{"compound": "Sc4Se3S", "space_group": "Cmmm, #65", "method": "PBEsol with the coupling to phonons", "Sommerfeld coefficient γ [mJ/(mol K²)]": 13.84}
{"compound": "Y2Re3Ru", "space_group": "P6_3/mmc, #194", "method": "PBEsol with the coupling to phonons", "Sommerfeld coefficient γ [mJ/(mol K²)]": 30.44}
{"compound": "Li2Cu7Ga3", "space_group": "I4/mmm, #139", "method": "PBEsol with the coupling to phonons", "Sommerfeld coefficient γ [mJ/(mol K²)]": 10.65}
{"compound": "ZrNb7", "space_group": "Im-3m, #229", "method": "PBEsol with the coupling to phonons", "Sommerfeld coefficient γ [mJ/(mol K²)]": 71.12}